When CdHg2S3 (space group Imm2) is calculated with LDA, the unit cell volume (12 atoms) is 295.8 Å³.

When PrFeSi$_2$ (space group Cmcm, #63) is calculated with PBEsol, the unit-cell volume (Z = 4) is 262.1 Å³.